DFT results

[HSE06 hybrid DFT] zinc beryllium selenide ZnBe3Se4 in Amm2, #38: calculated VBM–CBM gap = 3.3 eV
[HSE06 hybrid DFT] O13 Pb4 Pt2 Sb2 in Imm2, #44: calculated VBM–CBM gap = 1.3 eV
[r²SCAN+rVV10] PtS2 in R-3m: calculated VBM–CBM gap = 1.1 eV [measured: PtS2 (P-3m1): band gap = 0.95 eV (layer-type structure)]
[SCAN+rVV10] HfNb3C4 in Pm-3m: calculated VBM–CBM gap = 0.0 eV
[r²SCAN+rVV10] lithium silver cerium bromide LiAgCeBr6 in P-31c, #163: calculated VBM–CBM gap = 0.9 eV
[HSE06+D3(BJ)] AlB7N4P4 in Cm: calculated VBM–CBM gap = 0.0 eV
[HSE06+D3] SrBi2O6 in P-31m: calculated VBM–CBM gap = 3.0 eV [measured: band gap = 1.93 eV (PbSb2O6 type)]
[vdW-DF3-opt2] ordered HgS0.25Se0.75 in Pmmm, #47: calculated VBM–CBM gap = 0.0 eV